Computed values

[r²SCANh, of the electrons alone, at long wavelengths] ordered Na0.5Li0.5O in P6_3/mmc, no. 194: refractive index anisotropy (Δn) = 0.142, refractive index n = 1.556
[HSE06, of the electrons alone, at long wavelengths] BaV2O6 in C222, no. 21: refractive index anisotropy (Δn) = 0.070, refractive index n = 1.834
[HSE06, on the structure from r²SCAN, of the electrons alone, at long wavelengths] GdB3O6 in R-3c: refractive index anisotropy (Δn) = 0.130, refractive index n = 1.616